- Pb2HgTiO5 in P4mm: r²SCAN volume per atom 15.7 Å³/atom
- AlB2-type yttrium diboride, uniaxial [112̄0] strain of -1%: MACE-MPA-0 (machine-learned potential) energy relative to the unstrained structure 1.311 meV/atom, tension-positive uniaxial stress -3.531 GPa
- permingeatite (Cu₃SbSe₄): r²SCAN magnetization M 0.00 μB/atom
- KCuGaF6 in P-421m: r²SCAN D_calc 3.89 g cm⁻³, energy above the convex hull of competing phases 35 meV/atom, cohesive energy 4.02 eV atom⁻¹